DFT results

tetragonal Pd2CaGe2 [#139] / r2SCAN meta-GGA / resistivity times mean free path along worst axis: 11.5 ×10⁻¹⁶ Ω m²
tetragonal LaSrB12 [#123] / r2SCAN meta-GGA / resistivity times mean free path along worst axis: 33.0 ×10⁻¹⁶ Ω m²
Sr2MgAg2 [C2/m] / r2SCAN meta-GGA / resistivity times mean free path along worst axis: 25.0 ×10⁻¹⁶ Ω m²
monoclinic Ga2Pt4Ni3 [#12] / r2SCAN meta-GGA / resistivity times mean free path along worst axis: 14.7 ×10⁻¹⁶ Ω m² / spin polarisation of current: 58 %
orthorhombic PtPd2Ti [#38] / r2SCAN meta-GGA / resistivity times mean free path along worst axis: 41.6 ×10⁻¹⁶ Ω m²
Sr2Pd6GaP [R-3m] / r2SCAN meta-GGA / resistivity times mean free path along worst axis: 388 ×10⁻¹⁶ Ω m²
Sr2ZnAl7 [P-4m2] / r2SCAN meta-GGA / resistivity times mean free path along worst axis: 90.6 ×10⁻¹⁶ Ω m²
tetragonal VHfSb [#139] / r2SCAN meta-GGA / resistivity times mean free path along worst axis: 29.1 ×10⁻¹⁶ Ω m²
CaLa6Mg5 [Cmmm] / r2SCAN meta-GGA / resistivity times mean free path along worst axis: 35.3 ×10⁻¹⁶ Ω m²